Simulation summary

PdSe3Si [C2/m]; r²SCAN+rVV10; conventional cell volume (20 atoms): 477.6 Å³
VSnSSe3 [Pm]; PBE+D3(BJ); unit cell volume (Z = 1): 131.3 Å³; volume per atom: 21.89 Å³